## ThS2 in Fm-3m
PBEsol, quasi-harmonic to first order results
mean linear thermal expansion at 300 K by PBEsol: 9.2 10⁻⁶/K
mean linear thermal expansion from 300 to 1000 K by PBEsol: 9.7 10⁻⁶/K
mean Grüneisen parameter at 300 K by PBEsol: 1.63

## La7Sn2Sb5 in I4/mmm
PBEsol, quasi-harmonic to first order results
mean linear thermal expansion at 300 K by PBEsol: 9.2 10⁻⁶/K
mean linear thermal expansion from 300 to 1000 K by PBEsol: 9.5 10⁻⁶/K
mean Grüneisen parameter at 300 K by PBEsol: 1.23
thermal pressure coefficient at 300 K by PBEsol: 1.50 MPa/K

## CaNdAlO4 in I4mm
PBEsol, quasi-harmonic to first order results
mean linear thermal expansion at 300 K by PBEsol: 11.7 10⁻⁶/K
mean linear thermal expansion from 300 to 1000 K by PBEsol: 13.2 10⁻⁶/K
mean Grüneisen parameter at 300 K by PBEsol: 2.10

## OsCa2H6 in Fm-3m, No. 225
PBEsol, quasi-harmonic to first order results
mean linear thermal expansion at 300 K by PBEsol: 17.6 10⁻⁶/K
mean Grüneisen parameter at 300 K by PBEsol: 1.51

## CuLa2CsTeS3 in Cmcm, No. 63
PBEsol, quasi-harmonic to first order results
mean linear thermal expansion at 300 K by PBEsol: 18.1 10⁻⁶/K
mean Grüneisen parameter at 300 K by PBEsol: 1.60
thermal pressure coefficient at 300 K by PBEsol: 2.19 MPa/K

## Th3La in Pm-3m, No. 221
PBEsol, quasi-harmonic to first order results
mean linear thermal expansion at 300 K by PBEsol: 13.5 10⁻⁶/K
mean linear thermal expansion from 300 to 1000 K by PBEsol: 14.6 10⁻⁶/K
mean Grüneisen parameter at 300 K by PBEsol: 1.44
thermal pressure coefficient at 300 K by PBEsol: 2.00 MPa/K

## YNiC in P42/mmc
PBEsol, quasi-harmonic to first order results
mean linear thermal expansion at 300 K by PBEsol: 6.1 10⁻⁶/K
mean linear thermal expansion from 300 to 1000 K by PBEsol: 7.2 10⁻⁶/K
mean Grüneisen parameter at 300 K by PBEsol: 1.13
thermal pressure coefficient at 300 K by PBEsol: 2.55 MPa/K

## potassium hexaboride (KB6) in Pm-3m, No. 221
PBEsol, quasi-harmonic to first order results
mean linear thermal expansion at 300 K by PBEsol: 4.8 10⁻⁶/K
mean linear thermal expansion from 300 to 1000 K by PBEsol: 7.2 10⁻⁶/K
mean Grüneisen parameter at 300 K by PBEsol: 0.82